compound  symmetry  theory  remark  total magnetic moment per formula unit [μB]
spinel CuRh2S4  Fd-3m  HSE06+D3  -  0.71
Pt2GaSe5F  Pmm2  r2SCAN+rVV10  -  0.00
HfMoWO9  P4mm  r2SCAN  doubtful: two programs disagree under PBEsol; another spin order may be lower  2.00
Sc4SiN3  C2/m  HSE06  -  0.00
CoCl2  C2/m  r2SCAN  not the ground state  0.00
HfMnSb2  P-3m1  r2SCAN+rVV10  -  4.22
Ni3Te2S2  R-3c  r2SCAN  -  0.00
Ti3VAl2N2  P3m1  r2SCAN  -  0.00
ZrPdPt2  Cmcm  r2SCAN  -  0.00
Th2Os  P6/mmm  r2SCAN+rVV10  -  0.00
ZnB12H12  C2/c  r2SCAN  -  0.00
InSeBr  P21/m  r2SCAN+rVV10  -  0.00
Nd3GaO6  Cmc21  r2SCAN  4f moments left out  0.00
Mg4MnSTe4  I-4  r2SCAN  other calculations of this phase find no net moment  5.0
V5MoGe2  P-4m2  r2SCAN  -  0.00
LiCuGa2  Fm-3m  r2SCAN  -  0.00
In17Al18SnP36  Pm  r2SCANh  -  0.00
RbCuBeSe2  I-4m2  r2SCAN  -  0.00
RhPt2Cu  Cmmm  r2SCAN  -  0.00
half-Heusler TiNiSi  -  r2SCAN  -  0.00
Y7GaNb8O32  P1  r2SCANh  -  0.00
Gd3GaO6  Cmc21  r2SCAN  the magnetic order is undecided  0.00
WMn  Pm-3m  LDA  not the ground state; doubtful  0.14
NaSbBr2F4  P42/m  r2SCAN  -  0.00